Q: What does Boltzmann equation in the hybrid HSE06 give for CuTa2O6 (P2_1/c, #14) (temperature: 300) (remark: without scattering by spins)?
A: The κl,avg (HSE06, T = 300 K) is 4.18 W m⁻¹ K⁻¹, the phonon thermal conductivity κph in the direction where it is lowest, from the Boltzmann equation with HSE06 at room temperature is 3.94 W m⁻¹ K⁻¹ and the κL,max/κL,min at room temperature (HSE06, BTE) is 1.15.

Q: What does Boltzmann equation in the hybrid HSE06 give for LuCuO2 (R-3m, #166) (temperature: 300)?
A: The κl,avg (HSE06, T = 300 K) is 27.4 W m⁻¹ K⁻¹, the phonon thermal conductivity κph in the direction where it is lowest, from the Boltzmann equation with HSE06 at room temperature is 23.66 W m⁻¹ K⁻¹, the κL,max/κL,min at room temperature (HSE06, BTE) is 1.48, the HSE06 mean relative line width of the phonon modes at room temperature from the Peierls-Boltzmann equation is 1.34 % and the wave-like tunneling fraction of κL at room temperature from the Boltzmann transport equation with HSE06 is 0.34 %.